First-principles data

| Formula | Symmetry | Functional | Rms displacement at 298 K (Ru, a) [Å] | Rms displacement at 298 K (Ru, b) [Å] | Rms displacement at 298 K (Ru, c) [Å] | Rms displacement at 298 K (O, a) [Å] | Rms displacement at 298 K (O, b) [Å] | Rms displacement at 298 K (O, c) [Å] |
|---|---|---|---|---|---|---|---|---|
| Sr₂PtRuO₆ | C2/m, monoclinic | r2SCAN | 0.068 | 0.057 | 0.063 | 0.092 | 0.088 | 0.089 |